Calculated properties

compound & space group & method & mean sound velocity (Debye average) [km/s] & maximum sound velocity over all directions [km/s] & minimum acoustic velocity v$_{min}$ over all propagation directions [km/s] & longitudinal acoustic impedance of the polycrystalline aggregate [MRayl] & κ$_{min}$ (Cahill, 300 K) [W/(m·K)] \\
\hline
CrZrV$_2$O$_6$ & #146 & DFT-r2SCAN & 4.56 & 8.19 & 3.68 & 41.3 & 1.39 \\
CrVO$_4$-III & - & DFT-r2SCAN & 4.39 & 8.15 & 3.64 & 28.0 & 1.31 \\